Within r²SCAN+rVV10, Y4BiSbSe2 (P2/m) is found to have a volume-normalized absorption cross section of a small nanosphere in water (400–700 nm) of 13 μm²/μm³ and a volume-normalized absorption cross section of a small nanosphere in water (700–1350 nm) of 15 μm²/μm³.

Within DFT (r2SCAN), AgPdGaF6 (P42nm) is found to have a nearest-neighbour Ga–F distance of 1.89 Å, a nearest-neighbour Pd–F distance of 2.19 Å and a nearest-neighbour Ag–F distance of 2.33 Å.

Within DFT (r2SCAN), In3Al3Sb2As4 (P3m1) (-3% biaxial strain in the (11-20) plane, other dimensions held) (remark: without LO-TO splitting) is found to have a highest-frequency Γ mode without LO–TO splitting of 395 cm-1.

Within DFT (r2SCAN), Cs$_{2}$Au$_{6}$Br (P-3, trigonal) (wavelength: 633, thickness: 10) is found to have a smallest principal value of ħω_p of 0.32 eV, a middle principal plasma frequency normalised by the highest of 1, a photon-energy span of the optically clear window above the lowest-lying plasmon mode of 0.00 eV, a reflectivity R(λ = 633 nm) of 47 %, a localized surface plasmon resonance quality factor −ε$_{1}$/ε$_{2}$ at 633 nm of 0.18 and a lightness index L* of 71.

Within HSE03, the NbRh (010) surface (P2$_{1}$/m, monoclinic) (thickness t = 9.1 Å) is found to have a theoretical E$_{gap}$ of 0.0 eV. As measured, bulk NbRh (L1_0, P4/mmm) has a band gap of 0 eV (a metal, no gap).

Within BEEF-vdW, the TaRu$_{2}$ (001) surface (I4$_{1}$/amd, tetragonal) (thickness t = 18.0 Å) is found to have a work function of 5.0 eV.

Within DFT (r2SCAN), the MgCu$_{2}$Ge$_{2}$ (102) surface (I4/mmm, tetragonal) is found to have a work function of 4.3 eV.

NaCu$_{6}$ScO$_{8}$ (Pm-3, cubic) was studied in r²SCAN+U, where its net magnetic moment μ equals 0.0 μB/atom.

Within DFT (PBEsol), LaPtAl$_{4}$Ge$_{2}$ (R-3m, rhombohedral) is found to have a formation energy of -0.7 eV per atom.

Within DFT (r2SCAN), SrBi2O3(TeO3) (R3) is found to have a bulk elastic modulus of 31 GPa.

C on O's site next to F on O's site in monoclinic HfO2 (P21/c) was studied in PBE0, where its charge-state transition level (2+/4+) referenced to the VBM equals 2.96 eV and its charge-state transition level (-/2+) referenced to the VBM equals 3.12 eV.

YAl$_{7}$N$_{8}$ (Cm, monoclinic) was studied in DFT (r2SCAN), where its wavenumber of the highest-lying longitudinal polar phonon equals 878 cm-1.

Within DFT (r2SCAN), Ca$_{3}$Ni$_{7}$Zn$_{2}$ (R-3m, rhombohedral) is found to have a reflectance at a wavelength of 450 nm of 49 %, a reflectance at a wavelength of 550 nm of 58 %, a reflectance at a wavelength of 633 nm of 60 % and a reflectance at a wavelength of 650 nm of 60 %.

Sr$_{2}$PbS$_{4}$ (P2$_{1}$/m, monoclinic) was studied in hybrid DFT (HSE06), where its conduction-band effective mass equals 0.47 m_0.

Within DFT (r2SCAN), RuRh$_{2}$Pt$_{2}$ (Immm, orthorhombic) is found to have a principal component of the electric field gradient at the ruthenium site of -1.14 ×10²¹ V/m², a size of the Ru NMR quadrupolar coupling C$_{Q}$ of 12.6 MHz and a frequency of the uppermost Ru NQR line of 3.75 MHz.

Within r²SCAN + SOC, Sn2O(CN2) (Pccn) is found to have an undoped electrical conductivity over relaxation time along the a axis at 900 K of 0.00033 ×10¹⁸ per Ω m s, a b-axis electrical conductivity per relaxation time σ/τ of the undoped material at 900 K of 0.00045 ×10¹⁸ per Ω m s and an intrinsic σ/τ along c at 900 K of 0.00018 ×10¹⁸ per Ω m s.